First-principles data

At the r²SCAN+rVV10 level, AlZrMoS5 (aluminum zirconium molybdenum sulfide) in R3m (non-spin-polarized) shows a density of 3.96 g/cm^3, a cohesive energy (E_coh) of 5.23 eV atom⁻¹ and a density of states at the Fermi level of 0.315 per eV per atom.

According to DFT (r2SCAN), TaCrMnC2P in P63mc has a density of 8.54 g/cm^3, a cohesive energy (E_coh) of 5.93 eV atom⁻¹ and a density of states at the Fermi level of 0.187 per eV per atom.

According to r²SCAN+rVV10, Si0.55Al0.45OxNy glass (N/(N+O) = 0.42) (remark: a learned potential made the glass) has a density of 2.879 g/cm^3, a Young modulus of 165.217 GPa, an average cation coordination number of 4.123, an avg. bond length of 1.760 angstrom and a ΔE_form of -2.195 eV atom⁻¹.

According to DFT (r2SCAN), intermetallic Ca4NiPt3Ga2 in Cm has a density of 7.582 g/cm^3, an average nearest-neighbor distance ⟨dNN⟩ of 2.696 angstrom, a unit-cell parameter a of 6.961 angstrom, a b-axis length of 8.894 angstrom, a c of 6.954 angstrom and an angle between the a and c axes of the conventional cell of 106.3 °.

At the r²SCAN+rVV10 level, Si0.77Y0.23O1.885 glass (remark: a learned potential made the glass) shows a density of 2.91 g/cm^3.

At the DFT (r2SCAN) level, Ba2Au4In3Sn in P-4m2 shows a density of 9.59 g/cm^3.

At the DFT (r2SCAN) level, Sc2HfB4O in R-3m shows a density of 6.65 g/cm^3, a decomposition energy ΔEd (compound minus competing phases) of -13 meV atom⁻¹, a cohesive energy (E_coh) of 6.82 eV atom⁻¹ and a density of states at the Fermi level of 0.19 per eV per atom.

At the DFT-PBEsol level, intermetallic MnFe3Al6 in Amm2 shows a density of 5.205 g/cm^3, an average nearest-neighbor distance ⟨dNN⟩ of 2.434 angstrom, a unit-cell parameter a of 4.145 angstrom, a b-axis length of 4.145 angstrom, a c of 14.28 angstrom and an average distance d_avg from Fe to the 8 nearest atoms of 2.469 angstrom.

At the r²SCAN+D3(BJ) level, AuYTe2 (gold yttrium telluride) in R3m shows a density of 6.641 g/cm^3, an average nearest-neighbor distance ⟨dNN⟩ of 2.828 angstrom, a unit-cell parameter a of 4.559 angstrom, a c of 22.55 angstrom and a mean distance between the gold site and the 3 closest atoms of 2.715 angstrom.

At the DFT (r2SCAN) level, Ru3Si (ruthenium silicide) in P4/mmm shows a density of 10.59 g/cm^3, a decomposition energy ΔEd (compound minus competing phases) of 77 meV atom⁻¹, a cohesive energy (E_coh) of 6.13 eV atom⁻¹ and a density of states at the Fermi level of 0.61 per eV per atom.

According to DFT (r2SCAN), Zr2Ti6Tc in P-31m has a density of 5.73 g/cm^3, a decomposition energy ΔEd (compound minus competing phases) of 141 meV atom⁻¹, a cohesive energy (E_coh) of 5.07 eV atom⁻¹ and a density of states at the Fermi level of 1.32 per eV per atom.

At the r²SCAN+rVV10 level, ScAs3S6 in P1 shows a density of 3.11 g/cm^3, a decomposition energy ΔEd (compound minus competing phases) of 37 meV atom⁻¹ and a density of states at the Fermi level of 0.05 per eV per atom.

At the r²SCAN+rVV10 level, Hf0.67Lu0.18Ta0.09La0.06O1.925 glass (remark: a learned potential made the glass) shows a density of 9.15 g/cm^3.

According to DFT (r2SCAN), intermetallic CoNiIr2 in C2/m has a density of 16.3 g/cm^3.

At the r²SCAN+rVV10 level, Hf0.67Si0.26Zr0.07O2 glass (remark: a learned potential made the glass) shows a density of 7.20 g/cm^3.

At the DFT (r2SCAN) level, BiB3O6 in Pca21 shows a density of 6.30 g/cm^3, a decomposition energy ΔEd (compound minus competing phases) of -13 meV atom⁻¹ and a cohesive energy (E_coh) of 6.09 eV atom⁻¹. Experimentally, BiB3O6 (C2) has a density of 4.9 g/cm³.

At the r²SCAN+rVV10 level, amorphous Sn52In24Mg24 oxide (remark: a learned potential made the glass) shows a density of 6.065 g/cm^3, a Young modulus of 121.806 GPa, an average cation coordination number of 5.637, an avg. bond length of 2.084 angstrom and a ΔE_form of -1.972 eV atom⁻¹.

According to DFT (r2SCAN), intermetallic CaCu4Sn in F-43m has a density of 7.39 g/cm^3, a decomposition energy ΔEd (compound minus competing phases) of 46 meV atom⁻¹, a cohesive energy (E_coh) of 3.69 eV atom⁻¹ and a density of states at the Fermi level of 0.03 per eV per atom.

At the DFT (r2SCAN) level, Sm2SbSi6N11 in P4bm shows a density of 5.05 g/cm^3 and a decomposition energy ΔEd (compound minus competing phases) of 122 meV atom⁻¹.

At the r²SCAN+rVV10 level, amorphous Al80Ca20 oxynitride with 41% N (remark: a learned potential made the glass) shows a density of 3.04 g/cm^3.

At the r²SCAN+rVV10 level, CrP2S6 in R3 shows a density of 2.73 g/cm^3.

At the DFT (r2SCAN) level, intermetallic CoAl in P213 (non-spin-polarized) shows a density of 6.07 g/cm^3 and a cohesive energy (E_coh) of 4.48 eV atom⁻¹. When CoAl (Pm-3m) is measured, the density is 6.04 g/cm³.

At the DFT (r2SCAN) level, Ti2CN in P4/mmm shows a density of 5.17 g/cm^3, a decomposition energy ΔEd (compound minus competing phases) of 6 meV atom⁻¹, a cohesive energy (E_coh) of 6.94 eV atom⁻¹ and a density of states at the Fermi level of 0.31 per eV per atom.

According to DFT (r2SCAN), Ca2Y2O5 (calcium yttrium oxide) in R-3m has a density of 4.50 g/cm^3, a decomposition energy ΔEd (compound minus competing phases) of 60 meV atom⁻¹ and a cohesive energy (E_coh) of 6.48 eV atom⁻¹.